Computed values

r²SCAN predicts that CuSiTh (P6̄m2) has a plasma energy ħω_p of 3.74 eV, a root mean square (RMS) electron velocity on the Fermi surface of 4.22 ×10⁵ m/s, a ρλ of 15.8 ×10⁻¹⁶ Ω m², a minimum plasma energy ħω_p of 3.67 eV, a maximum Drude plasma frequency of 3.77 eV and a ρ0λ along the best axis of 15.7 ×10⁻¹⁶ Ω m².